First-principles data

Within DFT (LDA), Ge₂AsPSe₂ (#2) (remark: doubtful: it includes the strain energy of another functional's geometry) is found to have an energy of mixing from GeAsSe and GePSe in the C2/m structure of 3.981 meV/atom.